Computed values

Q: What does HSE06 hybrid DFT give for Li5WO5 (space group C2/m)?
A: The calculated Eg is 1.17 eV.

Q: What does HSE06 hybrid DFT give for trigonal CaLaPt2Zn2 (space group P-3m1) (at the lattice parameters of SrLaPt2Zn2)?
A: The calculated Eg is 0.00 eV.

Q: What does LC-ωPBE give for monoclinic BiCdO2Cl (space group P21/m) (structure from r2SCAN with the rVV10 vdW correction)?
A: The calculated Eg is 9.23 eV.

Q: What does MS-B86bl give for orthorhombic MoIr2Co (space group Amm2)?
A: The calculated Eg is 0.00 eV.

Q: What does HSE06 hybrid DFT give for monoclinic BaNbV2O8 (space group C2/m)?
A: The calculated Eg is 0.00 eV.

Experimentally, SnO (P4/nmm) has a band gap of 0.7 eV.
Q: What does LAK give for SnO (space group Pca21)?
A: The calculated Eg is 1.98 eV.

Q: What does HSE06 hybrid DFT give for trigonal Hf3C2N (space group P-3m1)?
A: The calculated Eg is 0.00 eV.

Q: What does HSE06 hybrid DFT give for NpSn2S4 (space group Cmmm)?
A: The calculated Eg is 0.48 eV.

Q: What does HSE06 hybrid DFT give for tetragonal Cu2InBS4 (space group I-4)?
A: The calculated Eg is 2.44 eV.

In the lab, ZnGeN2 (Pna21) shows a band gap of 3.3 eV (orthorhombic, direct).
Task: estimate the an optimally tuned hybrid with spin-orbit coupling result for beta-NaFeO2-type ZnGeN2.
Answer: calculated Eg 3.54 eV

Q: What does HSE06 hybrid DFT give for RbLaBe2F8 (space group R-3)?
A: The calculated Eg is 8.87 eV.

Q: What does HSE06 hybrid DFT give for monoclinic MnTa2S6 (space group C2/m)?
A: The calculated Eg is 0.51 eV.